## cobalt niobium molybdenum sulfide Co2NbMoS6 in C2/m
r2SCAN+rVV10 results
ΔEf: -0.9 eV per atom

## Ba-Rh-Sn compound BaRhSn in C2/m
r2SCAN results
ε″ (interband, 0.5 eV): 50
ε″ (interband, 0.75 eV): 22
ε″ (interband, 1 eV): 20
ε″ (interband, 1.25 eV): 19
ε″ (interband, 1.5 eV): 16
ε″ (interband, 2 eV): 15